{"formula": "Ca5Mg4Rh4", "sg": "I4/m", "xc": "r²SCAN", "interband contribution to ε_2 at 0.5 eV": 66, "interband contribution to ε_2 at 0.75 eV": 57, "interband contribution to ε_2 at 1 eV": 36, "interband contribution to ε_2 at 1.25 eV": 26, "interband contribution to ε_2 at 1.5 eV": 22, "interband contribution to ε_2 at 2 eV": 16}
{"formula": "Y-Pt-Ga-Al compound YPt4GaAl2", "sg": "No. 166", "xc": "r²SCAN", "interband contribution to ε_2 at 0.5 eV": 23, "interband contribution to ε_2 at 0.75 eV": 36, "interband contribution to ε_2 at 1 eV": 49, "interband contribution to ε_2 at 1.25 eV": 33, "interband contribution to ε_2 at 1.5 eV": 29, "interband contribution to ε_2 at 2 eV": 21}
{"formula": "Mg-Pd-In compound Mg3Pd2In4", "sg": "No. 12", "xc": "r²SCAN", "interband contribution to ε_2 at 0.5 eV": 86, "interband contribution to ε_2 at 0.75 eV": 44, "interband contribution to ε_2 at 1 eV": 38, "interband contribution to ε_2 at 1.25 eV": 37, "interband contribution to ε_2 at 1.5 eV": 32, "interband contribution to ε_2 at 2 eV": 20}
{"formula": "Ni", "xc": "r²SCAN", "interband contribution to ε_2 at 3 eV": 9.1, "interband contribution to ε_2 at 5 eV": 3.2}
{"formula": "Pd-Ga-Al compound PdGaAl", "sg": "No. 216", "xc": "r²SCAN", "interband contribution to ε_2 at 0.5 eV": 23, "interband contribution to ε_2 at 0.75 eV": 21, "interband contribution to ε_2 at 1 eV": 17, "interband contribution to ε_2 at 1.25 eV": 7.8, "interband contribution to ε_2 at 1.5 eV": 4.4, "interband contribution to ε_2 at 2 eV": 2.3}
{"formula": "NaHg6In", "sg": "Cmmm", "xc": "r²SCAN", "interband contribution to ε_2 at 0.5 eV": 114, "interband contribution to ε_2 at 0.75 eV": 40, "interband contribution to ε_2 at 1 eV": 25, "interband contribution to ε_2 at 1.25 eV": 23, "interband contribution to ε_2 at 1.5 eV": 20, "interband contribution to ε_2 at 2 eV": 20}
{"formula": "nickel gallium antimonide (Ni8GaSb2)", "sg": "No. 12", "xc": "r²SCAN", "interband contribution to ε_2 at 0.5 eV": 73, "interband contribution to ε_2 at 0.75 eV": 44, "interband contribution to ε_2 at 1 eV": 36, "interband contribution to ε_2 at 1.25 eV": 34, "interband contribution to ε_2 at 1.5 eV": 27, "interband contribution to ε_2 at 2 eV": 18}
{"formula": "rock-salt LaSe", "sg": "Fm-3m", "xc": "r2SCAN+rVV10", "interband contribution to ε_2 at 3 eV": 1.5, "interband contribution to ε_2 at 5 eV": 7.4}
{"formula": "monoclinic S3Ta", "sg": "No. 11", "xc": "r2SCAN+rVV10", "interband contribution to ε_2 at 0.5 eV": 1.0, "interband contribution to ε_2 at 0.75 eV": 2.4, "interband contribution to ε_2 at 1 eV": 2.9, "interband contribution to ε_2 at 1.25 eV": 3.5, "interband contribution to ε_2 at 1.5 eV": 2.8, "interband contribution to ε_2 at 2 eV": 2.7}
{"formula": "Mg-Sn compound MgSn4", "sg": "No. 139", "xc": "r²SCAN", "interband contribution to ε_2 at 0.5 eV": 22, "interband contribution to ε_2 at 0.75 eV": 21, "interband contribution to ε_2 at 1 eV": 20, "interband contribution to ε_2 at 1.25 eV": 26, "interband contribution to ε_2 at 1.5 eV": 24, "interband contribution to ε_2 at 2 eV": 19}
{"formula": "Ca2La4As3N2", "sg": "I4/mmm", "xc": "r2SCAN+rVV10", "interband contribution to ε_2 at 3 eV": 8.8, "interband contribution to ε_2 at 5 eV": 8.5}
{"formula": "Y-Au-Ga compound YAuGa3", "sg": "No. 107", "xc": "r²SCAN", "interband contribution to ε_2 at 0.5 eV": 8.8, "interband contribution to ε_2 at 0.75 eV": 36, "interband contribution to ε_2 at 1 eV": 52, "interband contribution to ε_2 at 1.25 eV": 27, "interband contribution to ε_2 at 1.5 eV": 38, "interband contribution to ε_2 at 2 eV": 32}
{"formula": "Ti-Ru-Zn compound Ti4Ru3Zn", "sg": "No. 47", "xc": "r²SCAN", "interband contribution to ε_2 at 3 eV": 27, "interband contribution to ε_2 at 5 eV": 11}
{"formula": "barium aluminum germanide (Ba2Al3Ge)", "sg": "No. 25", "xc": "r²SCAN", "interband contribution to ε_2 at 3 eV": 14, "interband contribution to ε_2 at 5 eV": 7.4}
{"formula": "Au-Sn-Bi compound Au3SnBi2", "sg": "No. 63", "xc": "r2SCAN+rVV10", "interband contribution to ε_2 at 3 eV": 13, "interband contribution to ε_2 at 5 eV": 5.3}
{"formula": "La3Zn8Ga3", "sg": "C2/m", "xc": "r²SCAN", "interband contribution to ε_2 at 0.5 eV": 67, "interband contribution to ε_2 at 0.75 eV": 53, "interband contribution to ε_2 at 1 eV": 48, "interband contribution to ε_2 at 1.25 eV": 41, "interband contribution to ε_2 at 1.5 eV": 38, "interband contribution to ε_2 at 2 eV": 26}
{"formula": "Mg-Ag-Ga compound Mg14AgGa", "sg": "No. 38", "xc": "r²SCAN", "interband contribution to ε_2 at 0.5 eV": 181, "interband contribution to ε_2 at 0.75 eV": 120, "interband contribution to ε_2 at 1 eV": 80, "interband contribution to ε_2 at 1.25 eV": 46, "interband contribution to ε_2 at 1.5 eV": 26, "interband contribution to ε_2 at 2 eV": 9.0}
{"formula": "copper cobalt palladium selenide (CuCo3Pd2Se8)", "sg": "No. 160", "xc": "r²SCAN", "interband contribution to ε_2 at 3 eV": 12, "interband contribution to ε_2 at 5 eV": 4.3}
{"formula": "Ni-Cu-Al compound Ni9CuAl2", "sg": "No. 123", "xc": "r²SCAN", "interband contribution to ε_2 at 3 eV": 9.3, "interband contribution to ε_2 at 5 eV": 7.8}
{"formula": "Mn-Ru-Pd-Ga compound MnRuPdGa", "sg": "No. 216", "xc": "r²SCAN", "interband contribution to ε_2 at 0.5 eV": 58, "interband contribution to ε_2 at 0.75 eV": 40, "interband contribution to ε_2 at 1 eV": 30, "interband contribution to ε_2 at 1.25 eV": 27, "interband contribution to ε_2 at 1.5 eV": 22, "interband contribution to ε_2 at 2 eV": 18}
{"formula": "W-Cr compound WCr", "sg": "No. 74", "xc": "r²SCAN", "interband contribution to ε_2 at 3 eV": 25, "interband contribution to ε_2 at 5 eV": 18}
{"formula": "palladium silver germanide (Pd7AgGe2)", "sg": "No. 139", "xc": "r²SCAN", "interband contribution to ε_2 at 0.5 eV": 68, "interband contribution to ε_2 at 0.75 eV": 44, "interband contribution to ε_2 at 1 eV": 36, "interband contribution to ε_2 at 1.25 eV": 34, "interband contribution to ε_2 at 1.5 eV": 24, "interband contribution to ε_2 at 2 eV": 14}
{"formula": "Pd-In-Al compound Pd2In2Al", "sg": "No. 164", "xc": "r²SCAN", "interband contribution to ε_2 at 3 eV": 14, "interband contribution to ε_2 at 5 eV": 7.5}
{"formula": "Mg-In-Sn compound Mg3InSn2", "sg": "No. 65", "xc": "r²SCAN", "interband contribution to ε_2 at 3 eV": 14, "interband contribution to ε_2 at 5 eV": 1.9}
{"formula": "V-Cr-Co compound V5Cr4Co", "sg": "No. 123", "xc": "r²SCAN", "interband contribution to ε_2 at 0.5 eV": 59, "interband contribution to ε_2 at 0.75 eV": 25, "interband contribution to ε_2 at 1 eV": 21, "interband contribution to ε_2 at 1.25 eV": 22, "interband contribution to ε_2 at 1.5 eV": 21, "interband contribution to ε_2 at 2 eV": 30}
{"formula": "SrBiO3", "sg": "R-3c", "xc": "r²SCAN", "interband contribution to ε_2 at 0.5 eV": 0.07, "interband contribution to ε_2 at 0.75 eV": 0.06, "interband contribution to ε_2 at 1 eV": 0.07, "interband contribution to ε_2 at 1.25 eV": 0.06, "interband contribution to ε_2 at 1.5 eV": 0.06, "interband contribution to ε_2 at 2 eV": 0.06}
{"formula": "Y-Au-Sn compound YAu4Sn2", "sg": "No. 166", "xc": "r²SCAN", "interband contribution to ε_2 at 0.5 eV": 116, "interband contribution to ε_2 at 0.75 eV": 81, "interband contribution to ε_2 at 1 eV": 43, "interband contribution to ε_2 at 1.25 eV": 29, "interband contribution to ε_2 at 1.5 eV": 20, "interband contribution to ε_2 at 2 eV": 10}
{"formula": "manganese silicide (Mn2Si)", "sg": "No. 194", "xc": "r²SCAN", "interband contribution to ε_2 at 3 eV": 12, "interband contribution to ε_2 at 5 eV": 8.2}
{"formula": "Ni-Au-Zn compound NiAu5Zn6", "sg": "No. 71", "xc": "r²SCAN", "interband contribution to ε_2 at 3 eV": 9.6, "interband contribution to ε_2 at 5 eV": 5.0}
{"formula": "Mn-Pd-Pt compound MnPd6Pt", "sg": "No. 225", "xc": "r²SCAN", "interband contribution to ε_2 at 0.5 eV": 100, "interband contribution to ε_2 at 0.75 eV": 56, "interband contribution to ε_2 at 1 eV": 38, "interband contribution to ε_2 at 1.25 eV": 28, "interband contribution to ε_2 at 1.5 eV": 21, "interband contribution to ε_2 at 2 eV": 14}
{"formula": "calcium rhodium arsenide (CaRhAs)", "sg": "No. 109", "xc": "r²SCAN", "interband contribution to ε_2 at 3 eV": 6.4, "interband contribution to ε_2 at 5 eV": 5.2}
{"formula": "Hf-Pd-Ga compound Hf4PdGa3", "sg": "No. 25", "xc": "r²SCAN", "interband contribution to ε_2 at 0.5 eV": 76, "interband contribution to ε_2 at 0.75 eV": 53, "interband contribution to ε_2 at 1 eV": 44, "interband contribution to ε_2 at 1.25 eV": 29, "interband contribution to ε_2 at 1.5 eV": 18, "interband contribution to ε_2 at 2 eV": 15}